First-principles data

## Ti<sub>5</sub>Pt<sub>4</sub>NiGe<sub>5</sub> (R3m, no. 160)
PET-OMat-S (machine-learned potential) results
cell volume V (hexagonal axes, Z = 3): 782.6 Å³

## ScVGaAs (Pmn2<sub>1</sub>, no. 31)
PET-MAD-S 1.6 (machine-learned potential) results
cell volume V: 131.3 Å³
number of atoms in the cell: 8

## HfMn2As2 (I4/mmm)
DFT (LDA) results
cell volume V (10 atoms): 142.9 Å³

## CdHgS<sub>2</sub> (R3m, no. 160)
DFT-PBE results
cell volume V (hexagonal axes, 12 atoms): 317.6 Å³

## TiSnS<sub>4</sub> (I-4, no. 82)
DFT-r2SCAN results
cell volume V: 322.3 Å³
number of atoms in the cell: 12
volume per atom: 26.86 Å³

## LiBi (P4/mmm, no. 123)
vdW-DF results
cell volume V: 51.32 Å³
number of formula units Z: 1

## ScAl<sub>5</sub>N<sub>6</sub> (P3m1, no. 156)
DFT-PBEsol results
cell volume V: 132.6 Å³
number of atoms in the cell: 12

## Al<sub>4</sub>CON<sub>2</sub> (Pm, no. 6)
DFT-HSE06 results
cell volume V (Z = 1): 85.92 Å³
volume per atom: 10.74 Å³

## ScV<sub>3</sub>O<sub>6</sub> (R3, no. 146)
DFT-PBEsol results
cell volume V (hexagonal axes): 306.7 Å³
number of formula units Z: 3
volume per atom: 10.22 Å³

## CaPdCl<sub>5</sub> (C2/c, no. 15)
DFT-HSE06 results
cell volume V (28 atoms): 736.3 Å³

## CaF2 (Pnnm)
DFT-r2SCAN results
cell volume V: 95.76 Å³
number of formula units Z: 2

## Nb<sub>6</sub>InAl (Pm-3, no. 200)
DFT-r2SCAN results
cell volume V: 144.3 Å³
number of formula units Z: 1
volume per atom: 18.04 Å³

## SnI2 (P42/mnm)
DFT-r2SCAN results
cell volume V (6 atoms): 266.5 Å³

## potassium metaplumbate (Cmc2<sub>1</sub>, no. 36)
r²SCAN+rVV10 results
cell volume V (Z = 4): 435.6 Å³

## Zr<sub>2</sub>Mn<sub>3</sub>Sn (R-3m, no. 166)
DFT-PBE results
cell volume V (hexagonal axes, Z = 3): 302.8 Å³

## Zr<sub>5</sub>CuSn<sub>3</sub> (P6<sub>3</sub>/mcm, no. 193)
DFT-r2SCAN results
cell volume V (Z = 2): 380.7 Å³

## Bi<sub>3</sub>SbPO<sub>4</sub>Cl (P1, no. 1)
DFT-PBE results
cell volume V: 191.7 Å³
number of atoms in the cell: 10

## Fe<sub>2</sub>RhPd (P4/mmm, no. 123)
DFT-r2SCAN results
cell volume V (Z = 1): 54.76 Å³

## CaSb<sub>2</sub>TiO<sub>6</sub> (R3, no. 146)
rev-vdW-DF2+U results
cell volume V (hexagonal axes, Z = 3): 440.9 Å³

## Ni<sub>2</sub>Te (Cmcm, no. 63)
vdW-DF2 results
cell volume V (12 atoms): 246.1 Å³

## NiPdIn<sub>4</sub> (P4/mmm, no. 123)
DFT-PBEsol results
cell volume V: 121.8 Å³
number of atoms in the cell: 6

## Zr<sub>2</sub>HgN (P6<sub>3</sub>/mmc, no. 194)
DFT-r2SCAN results
cell volume V: 138.2 Å³
number of formula units Z: 2

## In<sub>4</sub>Al<sub>2</sub>NSb<sub>5</sub> (P3m1, no. 156)
DFT-PBEsol results
cell volume V: 351.6 Å³
number of formula units Z: 1
volume per atom: 29.30 Å³

## IrPdCuGa (F-43m)
HSEsol+SOC results
cell volume V: 210.4 Å³
number of atoms in the cell: 16